Calculated properties

crystal; space group; functional; plasma frequency [eV]; rms Fermi velocity [×10⁵ m/s]; resistivity times mean free path [×10⁻¹⁶ Ω m²]; lowest plasma frequency [eV]; highest plasma frequency [eV]; resistivity times mean free path along best axis [×10⁻¹⁶ Ω m²]
BaPt2Al5; Immm; DFT (r2SCAN); 4.69; 7.73; 18.7; 3.81; 5.72; 13.0
GaAuAg2; P4/mmm, #123; DFT (r2SCAN); 8.18; 12.0; 9.06; 7.73; 8.40; 8.66